* Mg2HfGeO6 [R3], R3 order with 23% unlike pairs: M06 calculated band gap 6.32 eV
* Na2PmAcSe4 [P2/m]: r2SCAN+rVV10 (remark: 4f levels left out) calculated band gap 2.31 eV
* Li14MgSi4 [I-42d]: DFT (r2SCAN) calculated band gap 0.25 eV
* Sr2MnZrO6 [Fm-3m]: r2SCANh calculated band gap 3.28 eV
* TlHgCrF6 [P312]: r2SCAN+U calculated band gap 2.63 eV
* Sr3La2CoFe4O15 [R-3m]: hybrid DFT (HSE06) calculated band gap 0.00 eV
* BaMgIn3 [I-4m2]: WC calculated band gap 0.00 eV
* Ba2Nb2O7 [C2/m], uniaxial strain ∥ [010]: +3%: hybrid DFT (HSE06) calculated band gap 5.77 eV
* BaRuZn3 [Imma]: DFT (r2SCAN) calculated band gap 0.00 eV
* IrCu8 [I4/mmm]: DFT (LDA) calculated band gap 0.00 eV
* MoMn2Al5 [I4/mmm], -4.5% strain along the [100] axis, no transverse cell relaxation: DFT-PBEsol calculated band gap 0.00 eV
* LiHfNO [Pmmn]: TASK calculated band gap 3.06 eV
* NbRuRhAl [I-4m2], in the unit cell of NbRuNiAl: hybrid DFT (HSE06) calculated band gap 0.00 eV
* scheelite-type CaSeO4: hybrid DFT (HSE06) calculated band gap 5.78 eV
* NbW7 [P4/mmm], pressurized to 12 GPa: hybrid DFT (HSE06) calculated band gap 0.00 eV
* In36ReTe17Se18 [P3m1]: r2SCAN+rVV10 calculated band gap 0.41 eV
* PdCuAu3 [Cm]: DFT (r2SCAN) calculated band gap 0.00 eV
* PbSb2Te4 [R-3m]: hybrid DFT (HSE06) calculated band gap 0.65 eV
* Pt2Rh [P-3m1]: HSE12 calculated band gap 0.00 eV
* Mn2(SO4)3 [P21/c]: r2SCAN+U calculated band gap 1.23 eV
* ScTi [Pmma]: DFT (LDA) calculated band gap 0.00 eV
* TcSi7O16 [P1]: hybrid DFT (HSE06) calculated band gap 2.59 eV
* 4H-GeC [P63mc]: GFN1-xTB (tight binding) calculated band gap 3.01 eV
* LaTa3O9 [Pnma]: hybrid DFT (HSE06) calculated band gap 4.35 eV; vs expt.: LaTa3O9 (perovskite): band gap = 3.87 eV